Computed values

According to DFT (r2SCAN), Cs2HgSiSe4 (space group I-42m, no. 121) has a calculated electronic band gap of 2.21 eV.